{"compound": "Fe3Ni3Sn2", "space_group": "P-6m2", "method": "PBEsol", "cell volume (8 atoms) [Å³]": 102.6}